Calculated properties

| crystal | space group | method | result |
|---|---|---|---|
| Ca6 S5 Se1 | C2/m, monoclinic | r²SCAN | mean Ca Bader volume 13.4 Å³; mean Se Bader volume 36.3 Å³; mean S Bader volume 33.3 Å³ |
| Bi1 Pt3 Sn2 | Cmcm, orthorhombic | r²SCAN | mean Pt Bader volume 22.3 Å³; mean Sn Bader volume 18.7 Å³; mean Bi Bader volume 22.8 Å³ |
| Sc2S3 | Pnma | r²SCAN | mean Sc Bader volume 10.3 Å³; mean S Bader volume 26.3 Å³ |
| Ca2HfSnN4 | P2/m | r²SCAN | mean Ca Bader volume 11.4 Å³; mean Hf Bader volume 10.7 Å³; mean Sn Bader volume 12.1 Å³; mean N Bader volume 14.8 Å³ |